Calculated properties

Task: estimate the DFT-r2SCAN result for Sc6Ru5Ge in Immm.
Answer: N(E_F) 0.32 per eV per atom

Task: estimate the DFT-r2SCAN result for P12Pr5Ru19 in P-62m, no. 189.
Answer: mean Bader effective charge Q_B of Pr 1.59 e, mean Bader effective charge Q_B of Ru -0.15 e and mean Bader effective charge Q_B of P -0.42 e

Q: What does r²SCAN with HSE06 band edges give for gadolinium substituting for niobium in GaNbO4 (gallium niobate) in C2/m, no. 12?
A: The FWHM at 300 K of the luminescence from electron capture by a centre of charge -1 is 0.65 eV.

Q: What does DFT-r2SCAN give for FeGa12Tb4 in Im-3m, no. 229?
A: The Tb 5d projected DOS at the Fermi level (states/eV per Tb atom) is 0.24, the Fe 3d projected DOS at the Fermi level (states/eV per Fe atom) is 0.73, the Ga 4s projected DOS at the Fermi level (states/eV per Ga atom) is 0.051 and the Ga 4p projected DOS at the Fermi level (states/eV per Ga atom) is 0.14.